Co<sub>4</sub>CuIn<sub>5</sub> [P4/mmm]
functional: DFT (PBEsol)
density of states within about 0.2 eV of the Fermi energy: 0.559 states/eV per atom
near-E<sub>F</sub> spin polarization: 19.43 %
maximum site-projected spin moment: 0.543 μ_B

SrPdZn [P-6m2]
functional: DFT (r2SCAN)
worst-axis resistivity scaling figure of merit ρ<sub>0</sub> × λ: 22.0 ×10⁻¹⁶ Ω m²

Ag<sub>2</sub>Al [Cmmm], -0.5% uniaxial strain along [010]
functional: SevenNet-l3i5 (machine-learned potential)
strain energy: 0.052 meV atom⁻¹
uniaxial stress (tension positive): -0.198 GPa

Mn<sub>3</sub>Cr<sub>3</sub>O<sub>8</sub> [C2/m]
functional: r²SCAN+U
single-crystal elastic constant C46: 16.2 GPa